Computed values

LDA gives tetragonal Pd5Si4Ti in P4/mmm a total magnetic moment of 0.00 μB per formula unit.

r2SCAN+U+rVV10 gives monoclinic Br6Co2RbTl in C2/c a total magnetic moment of 0.00 μB per formula unit.

r2SCAN+U+rVV10 predicts that monoclinic F8NbNi in P21 (remark: the magnetic order is undecided) has a total magnetic moment of 1.0 μB per formula unit.

r2SCAN predicts that rhombohedral C5Sn3Ta3V4 in R3m has a total magnetic moment of 0.00 μB per formula unit.

r2SCAN gives Ca3N2 in I4/m a total magnetic moment of 0.00 μB per formula unit.

r2SCAN predicts that Sr4Pd4O11 in P1 has a total magnetic moment of 0.00 μB per formula unit.

PBE+U predicts that tetragonal Ni3O5Si in P4/nmm has a total magnetic moment of 0.00 μB per formula unit.

r2SCAN+rVV10 predicts that orthorhombic lanthanum orthoniobate in Pbcn has a total magnetic moment of 0.00 μB per formula unit.